Simulation summary

Crystal & Space group & Functional & Result \\
\hline
NaIn2AcBr6 & R3 & r2SCAN+rVV10 shifted to the HSE06 gap & static index of refraction (electronic only) 1.95; ε$_∞$ 3.79; real refractive index (589 nm) 2.02; long-wavelength birefringence 0.028; birefringence (λ = 589 nm) 0.030; reciprocal dispersive power 17 \\
F6 Fr1 In1 Mg1 & Imma, No. 74 & r2SCAN shifted to the HSE06 gap & static index of refraction (electronic only) 1.47; ε$_∞$ 2.16; real refractive index (589 nm) 1.48; long-wavelength birefringence 0.010; birefringence (λ = 589 nm) 0.010; reciprocal dispersive power 86 \\
CsNaZn3O4 & Cm & r2SCAN shifted to the HSE06 gap & static index of refraction (electronic only) 1.89; ε$_∞$ 3.59; real refractive index (589 nm) 1.95; long-wavelength birefringence 0.034; birefringence (λ = 589 nm) 0.043; reciprocal dispersive power 19 \\
Pb3 S4 Sr1 & Cmmm, No. 65 & r2SCAN+rVV10 shifted to the HSE06 gap & static index of refraction (electronic only) 3.14; ε$_∞$ 9.88; real refractive index (589 nm) 3.70; long-wavelength birefringence 0.024; birefringence (λ = 589 nm) 0.041; direct-transition absorption onset at α = 1 × 10⁴ cm⁻¹ 1.45 eV \\
FrZnGaF6 & Imma & r2SCAN shifted to the HSE06 gap & static index of refraction (electronic only) 1.50; ε$_∞$ 2.25; real refractive index (589 nm) 1.51; long-wavelength birefringence 0.005; birefringence (λ = 589 nm) 0.005; reciprocal dispersive power 93 \\
B1 Ba1 Li1 O3 & P2$_1$/c, No. 14 & r2SCAN shifted to the HSE06 gap & static index of refraction (electronic only) 1.72; ε$_∞$ 2.95; real refractive index (589 nm) 1.74; long-wavelength birefringence 0.059; birefringence (λ = 589 nm) 0.062; reciprocal dispersive power 59 \\
Ba5 Pt1 Se4 & I4/mmm, No. 139 & r2SCAN+rVV10 shifted to the HSE06 gap & static index of refraction (electronic only) 2.46; ε$_∞$ 6.07; real refractive index (589 nm) 2.82; long-wavelength birefringence 0.059; birefringence (λ = 589 nm) 0.124; direct-transition absorption onset at α = 1 × 10⁴ cm⁻¹ 1.88 eV \\
C$_{24}$H$_{22}$CoN$_8$O$_4$S$_2$ & P-1, No. 2 & r2SCAN+rVV10 shifted to the HSE06 gap & static index of refraction (electronic only) 1.79; ε$_∞$ 3.19; real refractive index (589 nm) 1.83; long-wavelength birefringence 0.268; birefringence (λ = 589 nm) 0.305; reciprocal dispersive power 22 \\
Cr1 Mn7 O16 & P2/m, No. 10 & r2SCAN+U shifted to the HSE06 gap & static index of refraction (electronic only) 2.42; ε$_∞$ 5.88; real refractive index (589 nm) 2.63; long-wavelength birefringence 0.046; birefringence (λ = 589 nm) 0.139; direct-transition absorption onset at α = 1 × 10⁴ cm⁻¹ 2.32 eV \\
As4 S7 Sn1 & P2$_1$/m, No. 11 & r2SCAN+rVV10 shifted to the HSE06 gap & static index of refraction (electronic only) 3.63; ε$_∞$ 13.2; real refractive index (589 nm) 4.19; long-wavelength birefringence 0.795; birefringence (λ = 589 nm) 1.419; direct-transition absorption onset at α = 1 × 10⁴ cm⁻¹ 0.78 eV \\
C$_{13}$H$_{11}$ClN$_2$OPt & P-1, No. 2 & r2SCAN+rVV10 shifted to the HSE06 gap & static index of refraction (electronic only) 2.12; ε$_∞$ 4.50; real refractive index (589 nm) 2.62; long-wavelength birefringence 0.776; birefringence (λ = 589 nm) 1.895; direct-transition absorption onset at α = 1 × 10⁴ cm⁻¹ 1.79 eV \\
Cu5 Mg1 O8 & F-43m, No. 216 & r2SCAN shifted to the HSE06 gap & static index of refraction (electronic only) 2.82; ε$_∞$ 7.95; real refractive index (589 nm) 3.31; direct-transition absorption onset at α = 1 × 10⁴ cm⁻¹ 2.39 eV; calculated E$_{onset}$ − E$_g$ 0.23 eV; direct-transition absorption onset at α = 10 × 10⁴ cm⁻¹ 2.57 eV \\